Computed values

| Compound | Symmetry | System | Theory | Electronic heat capacity coefficient γ [mJ/(mol K²)] |
|---|---|---|---|---|
| HfZrCr$_4$ | No. 164 | - | PBEsol+DMFT | 11.298 |
| CrNi5 | P-62m | - | PBEsol+DMFT | 70.08 |
| TiCo$_3$ | No. 139 | - | PBEsol+DMFT | 20.480 |
| Sc$_2$IrCo | No. 225 | - | PBEsol+DMFT | 5.816 |
| Cr₂NbWN₄ | No. 156 | - | PBEsol+DMFT | 9.832 |
| ZrTiAg | P4/nmm | (001) surface, 9.3 Å film | PBEsol+DMFT | 12.258 |
| Nb$_5$VN$_3$ | No. 8 | - | PBEsol+DMFT | 11.619 |
| Li4Ni | I4/mmm | - | PBEsol+DMFT | 9.375 |